Q: What does r²SCAN give for MnScInS4 (space group Imma)?
A: The mean atomic volume is 22 Å³/atom.